DFT results

PET-MAD-S 1.6 (machine-learned potential) run on Ga2AlP2Sb (space group Imm2) finished: unit cell volume (12 atoms) = 275.1 Å³, volume per atom = 22.92 Å³
PBEsol run on LaNi₃Zn₂ (space group Cmmm) finished: unit cell volume (Z = 2) = 178.9 Å³
r2SCAN run on KGdS₄ (space group P4/nbm) finished: unit cell volume = 283.2 Å³, number of atoms in the cell = 12
r2SCAN run on Pt₂CuZn (space group Fm3̄m) finished: unit cell volume = 219.1 Å³, number of atoms in the cell = 16